First-principles data

| crystal | symmetry | method | result |
|---|---|---|---|
| rock-salt ScP | - | DFT-r2SCAN | cell volume 150.9 Å³; number of atoms in the cell 8 |
| orthorhombic VCaSe3 | Pnma, #62 | DFT-r2SCAN | cell volume 440.7 Å³; number of formula units Z 4; volume per atom 22.03 Å³ |
| PtZnSi | F-43m | DFT-PBEsol | cell volume (Z = 4) 193.7 Å³ |
| orthorhombic HfSi2N4 | Pnma, #62 | r2SCAN+rVV10 | cell volume 327.9 Å³; number of atoms in the cell 28 |